Computed values

| Compound | Symmetry | Theory | Remark | Net magnetic moment per formula unit [μB] |
|---|---|---|---|---|
| Ag2HgSiTe4 | I-42m, no. 121 | r2SCAN+rVV10 | - | 0.00 |
| LiRh2Sn | Fm-3m | PBEsol | - | 0.00 |
| Y2NiSi2 | C2/m, no. 12 | r2SCAN | - | 0.63 |
| InGa3Sb4 | P-43m | r2SCAN+rVV10 | - | 0.00 |
| Li3NiB3O7 | P-1, no. 2 | r2SCAN | another spin order may be lower | 2.00 |
| SrNdFeO4 | I4mm, no. 107 | r2SCAN+U | 4f moments left out | 0.00 |
| Ca2ThS3 | P-3m1 | r2SCAN | - | 0.00 |
| Ga6Se | P-3m1 | r2SCAN | - | 0.00 |